Computed values

Task: estimate the r2SCAN meta-GGA result for the (001) surface of Y2PdSi3 (Fmmm) (ending in PdSi over 2 Si).
Answer: work function φ 4.94 eV

Q: What does r2SCAN meta-GGA give for Ta3NbGa2C2 (P3m1, No. 156)?
A: The lightness in the CIE L*a*b* color space is 74, the a* coordinate in CIELAB color space is 2, the b* (CIELAB color) is -2 and the CIELAB chroma is 3.